Simulation summary

DFT (r2SCAN) predicts that LaTiSi3 [P63/mmc] has a Vzz(La) of 3.01 ×10²¹ V/m², an electric field gradient asymmetry η at the lanthanum nucleus of 0.00, a La quadrupolar coupling constant CQ (absolute value) of 15.0 MHz, a position of the highest-frequency peak in the lanthanum NQR spectrum of 3.21 MHz, a Vzz(Ti) of -2.47 ×10²¹ V/m² and an electric field gradient asymmetry η at the titanium nucleus of 0.00.
r2SCAN+U+rVV10 gives CaAg2MnBr6 (calcium silver manganese bromide) [R-3] a Vzz(Mn) of -0.31 ×10²¹ V/m², an electric field gradient asymmetry η at the manganese nucleus of 0.00, a Mn quadrupolar coupling constant CQ (absolute value) of 2.48 MHz, a position of the highest-frequency peak in the manganese NQR spectrum of 0.744 MHz, a Vzz(Br) of 7.91 ×10²¹ V/m² and an electric field gradient asymmetry η at the bromine nucleus of 0.98.
r2SCAN+rVV10 predicts that Ba2BiMnS5 [Cmc21] has a Vzz(Bi) of -30.9 ×10²¹ V/m², an electric field gradient asymmetry η at the bismuth nucleus of 0.02, a Bi quadrupolar coupling constant CQ (absolute value) of 315 MHz, a position of the highest-frequency peak in the bismuth NQR spectrum of 52.6 MHz, a Vzz(Mn) of 8.52 ×10²¹ V/m² and an electric field gradient asymmetry η at the manganese nucleus of 0.17.
r2SCAN+U+rVV10 gives Na2WCl6 (sodium tungsten chloride) [P21/c] a Vzz(Na) of 0.39 ×10²¹ V/m², an electric field gradient asymmetry η at the sodium nucleus of 0.50, a Na quadrupolar coupling constant CQ (absolute value) of 0.970 MHz, a position of the highest-frequency peak in the sodium NQR spectrum of 0.505 MHz, a Vzz(W) of -24.1 ×10²¹ V/m² and an electric field gradient asymmetry η at the tungsten nucleus of 0.06.
r2SCAN+rVV10 predicts that Sm8CrTe13Cl [Cmc21] has a Vzz(Cr) of -2.09 ×10²¹ V/m², an electric field gradient asymmetry η at the chromium nucleus of 0.20, a Cr quadrupolar coupling constant CQ (absolute value) of 7.56 MHz, a position of the highest-frequency peak in the chromium NQR spectrum of 3.81 MHz, a Vzz(Cl) of 3.24 ×10²¹ V/m² and an electric field gradient asymmetry η at the chlorine nucleus of 0.78.
DFT (r2SCAN) predicts that PdAu6Zn5 [Cmmm] has a Vzz(Pd) of 3.30 ×10²¹ V/m², an electric field gradient asymmetry η at the palladium nucleus of 0.32, a Pd quadrupolar coupling constant CQ (absolute value) of 52.7 MHz and a position of the highest-frequency peak in the palladium NQR spectrum of 15.5 MHz.
r2SCAN+U gives MnPdTeO6 [P-31c] a Vzz(O) of -14.5 ×10²¹ V/m², an electric field gradient asymmetry η at the oxygen nucleus of 0.31, an O quadrupolar coupling constant CQ (absolute value) of 8.95 MHz and a position of the highest-frequency peak in the oxygen NQR spectrum of 2.64 MHz.
r2SCAN+rVV10 gives Gd2SiAt2 [P-3m1] a Vzz(At) of 10.0 ×10²¹ V/m² and an electric field gradient asymmetry η at the astatine nucleus of 0.01.
DFT (r2SCAN) predicts that Ni2InSe3 (nickel indium selenide) [P-3m1] has a Vzz(In) of -7.89 ×10²¹ V/m², an electric field gradient asymmetry η at the indium nucleus of 0.01, an In quadrupolar coupling constant CQ (absolute value) of 147 MHz, a position of the highest-frequency peak in the indium NQR spectrum of 24.6 MHz, a Vzz(Se) of -7.48 ×10²¹ V/m² and an electric field gradient asymmetry η at the selenium nucleus of 0.62.
r2SCAN+rVV10 predicts that Ca2AcPaSb4 (calcium actinium protactinium antimonide) [P2/m] has a Vzz(Ac) of 6.92 ×10²¹ V/m² and an electric field gradient asymmetry η at the actinium nucleus of 0.59.
DFT (r2SCAN) gives Y2IrPdAl4 [Amm2] a Vzz(Pd) of 4.03 ×10²¹ V/m², an electric field gradient asymmetry η at the palladium nucleus of 0.21, a Pd quadrupolar coupling constant CQ (absolute value) of 64.4 MHz and a position of the highest-frequency peak in the palladium NQR spectrum of 19.1 MHz.
r2SCAN+rVV10 predicts that Sr3TeSe2 [P-3m1] has a Vzz(Te) of 4.92 ×10²¹ V/m², an electric field gradient asymmetry η at the tellurium nucleus of 0.00, a Vzz(Se) of -1.37 ×10²¹ V/m² and an electric field gradient asymmetry η at the selenium nucleus of 0.00.
DFT (r2SCAN) gives Y4Ta2Al3C3 (yttrium tantalum aluminum carbide) [C2/c] a Vzz(Ta) of 11.9 ×10²¹ V/m², an electric field gradient asymmetry η at the tantalum nucleus of 0.06, a Ta quadrupolar coupling constant CQ (absolute value) of 914 MHz and a position of the highest-frequency peak in the tantalum NQR spectrum of 196 MHz.
DFT (r2SCAN) gives Mn2Co2GaGe [Pmc21] a Vzz(Ga) of 6.89 ×10²¹ V/m², an electric field gradient asymmetry η at the gallium nucleus of 0.22, a Ga quadrupolar coupling constant CQ (absolute value) of 28.5 MHz, a position of the highest-frequency peak in the gallium NQR spectrum of 14.4 MHz, a Vzz(Ge) of 8.69 ×10²¹ V/m² and an electric field gradient asymmetry η at the germanium nucleus of 0.32.
DFT (r2SCAN) predicts that CsAuF4 [Immm] has a Vzz(Cs) of -5.38 ×10²¹ V/m², an electric field gradient asymmetry η at the cesium nucleus of 0.11, a Cs quadrupolar coupling constant CQ (absolute value) of 0.446 MHz and a position of the highest-frequency peak in the cesium NQR spectrum of 0.096 MHz.
DFT (r2SCAN) gives intermetallic Pd4Zn8In [Pmm2] a Vzz(In) of 10.7 ×10²¹ V/m², an electric field gradient asymmetry η at the indium nucleus of 0.20, an In quadrupolar coupling constant CQ (absolute value) of 199 MHz and a position of the highest-frequency peak in the indium NQR spectrum of 33.1 MHz.